1. PdCo3Se8 (C2/m, #12): r2SCAN+rVV10 single-layer work function Φ 5.75 eV, net magnetic moment of the monolayer 0.29 μB per formula unit, layer thickness d (between outermost atomic centres) 2.78 angstrom, layer-to-layer distance in the crystal 5.03 angstrom, shortest interlayer contact 3.08 angstrom